DFT results

At the DFT-r2SCAN level, CuNiIrS4 in Imma shows a volume per atom of 16.3 A^3/atom. According to DFT-HSE06, PbZn4Se5 in I-4m2 has a theoretical electronic band gap of 1.75 eV. According to DFT-r2SCAN, ScRh2Ga in Fm-3m has a reflectance dip wavelength of 500 nm and a reflectance at the local minimum of the reflection spectrum of 34 %. According to DFT-r2SCAN, Sr6Pd2O in P21/c has an electronic density of states at the Fermi level N(EF) of 0.32 per eV per atom. According to DFT-r2SCAN, Cu2ZrO4 in P-1 has a theoretical electronic band gap of 1.02 eV. At the r²SCAN+rVV10 level, zirconium molybdate (ZrMo2O8) in C2/m shows a density of states effective mass for electrons of 1.3 m₀, a 300 K effective density of conduction-band states NC of 3.7e+19 cm^-3, a splitting between the lowest and second-lowest conduction bands of 0.21 eV, an effective mass of a hole (m*h) of 3.0 m₀, a hole DOS mass mdh of 4.4 m₀ and a hole effective density of states (Nv) at 300 K of 2.3e+20 cm^-3. At the DFT-r2SCAN level, La2MgZn4Al3 in P-4m2 shows an elastic modulus c11 of 134 GPa, an elastic modulus c12 of 29.0 GPa, an elastic modulus c13 of 48.6 GPa, an elastic modulus c33 of 111 GPa, an elastic modulus c44 of 54.3 GPa and an elastic modulus c66 of 47.6 GPa. According to DFT-HSE06, BaFePtP2 in F222 (-3% strain applied along the [110] axis) (remark: doubtful: it relaxed to a cell whose proportions differ from the given one's by over 8%) has a density of states within about 0.4 eV of the Fermi energy of 0.362 states/eV per atom, a largest local spin magnetic moment μ_spin of 3.199 μ_B, an E_strained − E_unstrained of 4.146 meV atom⁻¹ and a uniaxial stress (+ tensile, − compressive) of -2.127 GPa. At the DFT-PBEsol level, Ta6Cd3Ag in Amm2 shows a density of states within about 0.4 eV of the Fermi energy of 0.554 states/eV per atom. At the r²SCAN+U level, FePtO2 in R-3m shows an electronic density of states at the Fermi level N(EF) of 0.11 per eV per atom. At the DFT-r2SCAN level, LaRhPF in P4/nmm shows a P 3p orbital occupancy per atom of 3.5, a barycentre of the filled part of the P 3p band referenced to the Fermi energy of -4.50 eV, a F 2p orbital occupancy per atom of 5.5 and a barycentre of the filled part of the F 2p band referenced to the Fermi energy of -7.39 eV. At the RPA@PBEsol level, MnB4 in Immm (remark: doubtful: it includes the strain energy of another functional's geometry) shows a ΔEf of -0.22 eV per atom. At the r²SCAN+rVV10 level, C8H9ClN4O in P-1 shows a distance to the convex hull of 168 meV atom⁻¹, an E_coh per atom of 4.85 eV per atom and a theoretical density of 1.62 g/cm^3. According to r²SCAN+rVV10 shifted to the HSE06 gap, Cs3RbK2As2 in P3m1 has a refractive index extrapolated to infinite wavelength of 2.61, an ion-clamped dielectric constant of 6.83, a refractive index at 589 nm of 2.43, a static electronic birefringence of 0.076, a birefringence (λ = 589 nm) of 0.618 and an optical absorption edge at 1 μm⁻¹ (direct transitions only) of 1.01 eV. According to r²SCAN, against HSE06's band edges, C on O's site in monoclinic HfO2 in P21/c has a defect PL peak position of 1.78 eV and a classical capture barrier of 0.75 eV. According to DFT-r2SCAN, NiPt6Cu in C2/m has a magnetic moment on the nickel atom of 1.04 μ_B. According to DFT-r2SCAN, Ba6RhAgAu in P-31c has a volume per atom of 47.0 A^3/atom. According to DFT-r2SCAN, V4Co5Sb5 in I-4 has a pressure derivative of the band gap of 4.1 meV/GPa, a theoretical volume deformation potential of the band gap aV of -0.63 eV, a theoretical slope of the minimum direct gap vs. ln(V/V0) of -1.26 eV and a modulus of hydrostatic compression of 152 GPa. At the r²SCAN+rVV10 level, RbNaAgSb in P21/m shows an absolute value of the nuclear quadrupole coupling constant of sodium of 1.29 MHz, a highest ν_NQR(Na) of 0.648 MHz, an electric field gradient Vzz at Ag of -18.9 ×10²¹ V/m², an EFG asymmetry parameter η at the Ag site of 0.37, an electric field gradient Vzz at Sb of 7.92 ×10²¹ V/m² and an EFG asymmetry parameter η at the Sb site of 0.96. According to DFT-r2SCAN, Mg2Pt2In in Immm has an elastic modulus c11 of 225 GPa, an elastic modulus c12 of 99.0 GPa, an elastic modulus c13 of 64.9 GPa, an elastic modulus c22 of 271 GPa, an elastic modulus c23 of 48.2 GPa and an elastic modulus c33 of 126 GPa. At the r²SCAN0 level, Ga5AlAs4Sb2 in P3m1 (+2.4% biaxial strain in the (0001) plane) shows a theoretical minimum direct energy gap of 0.977 eV. According to PBE0, a pair made of a Sc atom occupying a Hf lattice site and a vacant O site in HZO (HfZrO4) in Pc (alloy in an ordered configuration) has a transition level ε(+1/+2) measured from the VBM of 0.80 eV, a transition level ε(0/+1) measured from the VBM of 4.46 eV, a transition level ε(−1/0) measured from the VBM of 4.66 eV, a transition level ε(−2/−1) measured from the VBM of 5.71 eV and a transition level ε(−3/−2) measured from the VBM of 5.76 eV. In the lab, Ba (Im-3m) shows a cohesive energy of 180 kJ/mol (atomisation enthalpy) and a density of 3.595 g/cm³ (293 K). According to DFT-r2SCAN, face-centered cubic barium has an E_coh per atom of 2.00 eV per atom and a theoretical density of 3.40 g/cm^3. In the lab, RhP2 (arsenopyrite, P21/c) shows a density of 6.12 g/cm³ (298 K). At the DFT-r2SCAN level, rhodium diphosphide (RhP2) in Pbca shows a theoretical density of 6.09 g/cm^3, a decomposition energy (negative if stable) of 22 meV atom⁻¹ and an E_coh per atom of 4.79 eV per atom.